DFT results

Ti₂AuSn (#139) by r2SCAN => energy above the convex hull 0.0 meV/atom, cohesive energy 4.48 eV per atom, electronic DOS g(EF) 0.24 per eV per atom, Sommerfeld parameter γ from the bare DOS at EF 2.32 mJ/(mol K²), crystal density 9.51 g cm⁻³, ΔHf (incl. SOC) -0.482 eV per atom
EuTl₂ (#194) by r2SCAN => energy above the convex hull 0.0 meV/atom, cohesive energy 2.55 eV per atom, electronic DOS g(EF) 0.20 per eV per atom, Sommerfeld parameter γ from the bare DOS at EF 1.41 mJ/(mol K²), crystal density 10.31 g cm⁻³, ΔHf (incl. SOC) -0.489 eV per atom
half-Heusler HfCoBi (#216) by PET-OMAD-S (machine-learned potential) => lowest optical phonon frequency at Γ (imaginary shown as negative) 151.5 cm⁻¹, average linear thermal expansion coefficient at 300 K 8.359 10⁻⁶/K, Grüneisen parameter at 300 K 1.576, Cp at 300 K 72.06 J/(mol K), entropy (298.15 K) 107.52 J/(mol K)
Ta₂FeRu (#225) by r2SCAN => energy above the convex hull 41 meV/atom, cohesive energy 6.95 eV per atom, electronic DOS g(EF) 0.53 per eV per atom, Sommerfeld parameter γ from the bare DOS at EF 5.00 mJ/(mol K²), crystal density 14.18 g cm⁻³, ΔHf (incl. SOC) -0.242 eV per atom
Sr₃ScP₃ (#62) by r2SCAN+rVV10 => vibrational entropy at 50 K 24.5 J/(mol K), vibrational entropy at 100 K 78.4 J/(mol K), vibrational entropy at 200 K 169.4 J/(mol K), vibrational entropy at 298 K 232.4 J/(mol K), vibrational entropy at 600 K 350.0 J/(mol K), vibrational entropy at 1000 K 438.2 J/(mol K)
BaMg2RhIn (P4/mmm) by r2SCAN => energy above the convex hull 66 meV/atom, cohesive energy 3.08 eV per atom, electronic DOS g(EF) 0.52 per eV per atom, Sommerfeld parameter γ from the bare DOS at EF 6.10 mJ/(mol K²), crystal density 4.97 g cm⁻³
Si-C glass (5 at.% C, balance Si, 2.349 g/cm3) by r2SCAN+rVV10 (remark: a learned potential made the glass) => lattice vibrational entropy at 300 K 2.41 k_B per atom, ZPVE 62.0 meV/atom
SrCuAu (P-6m2) by r2SCAN => energy above the convex hull 63 meV/atom, cohesive energy 3.52 eV per atom, electronic DOS g(EF) 0.34 per eV per atom, Sommerfeld parameter γ from the bare DOS at EF 2.40 mJ/(mol K²), crystal density 8.11 g cm⁻³, ΔHf (incl. SOC) -0.488 eV per atom
Hf4PtAl (I422) by r2SCAN => energy above the convex hull 56 meV/atom, cohesive energy 6.33 eV per atom, electronic DOS g(EF) 0.92 per eV per atom, Sommerfeld parameter γ from the bare DOS at EF 12.96 mJ/(mol K²), crystal density 13.09 g cm⁻³, ΔHf (incl. SOC) -0.554 eV per atom
IrCo4Ni (C2) by PBEsol+DMFT => Sommerfeld coefficient γ 61.44 mJ/(mol K²)
Hf₈C₅ (#166) by r2SCAN, quasi-harmonic to first order, at constant pressure, with the electrons' part, if any => Cp(300 K) from r2SCAN 266 J/(mol K)
Mg₈Zn₂Al (#71) by r2SCAN => energy above the convex hull 38 meV/atom, cohesive energy 1.85 eV per atom, electronic DOS g(EF) 0.31 per eV per atom, Sommerfeld parameter γ from the bare DOS at EF 8.0 mJ/(mol K²), crystal density 2.62 g cm⁻³
Ba₂NiO₄ (#139) by r2SCAN+U => energy above the convex hull 64 meV/atom, electronic DOS g(EF) 0.48 per eV per atom, Sommerfeld parameter γ from the bare DOS at EF 7.91 mJ/(mol K²), crystal density 6.38 g cm⁻³
TaNi₄P₂(001) (#136), t_film = 5.2 Å by PBEsol+DMFT => Sommerfeld coefficient γ 21.224 mJ/(mol K²)
Si₀.₆₃Ba₀.₂B₀.₁₇O₁.₇₂ glass by r2SCAN+rVV10 (remark: a learned potential made the glass) => lattice vibrational entropy at 300 K 2.03 k_B per atom, ZPVE 98.6 meV/atom
NbCoNiAl (#216) by r2SCAN => energy above the convex hull 52 meV/atom, cohesive energy 5.26 eV per atom, electronic DOS g(EF) 0.48 per eV per atom, Sommerfeld parameter γ from the bare DOS at EF 4.52 mJ/(mol K²), crystal density 7.45 g cm⁻³